Calculated properties

HSE06 predicts that cubic PtGaGe (platinum gallium germanide) [F-43m] has a lowest zone-center optical phonon frequency (negative if imaginary) of 160.6 cm⁻¹. HSE06 predicts that trigonal ordered Mg0.25Zn0.75Se0.5Te0.5 [P3m1] (at 6 gigapascals) has a lowest zone-center optical phonon frequency (negative if imaginary) of 20.20 cm⁻¹.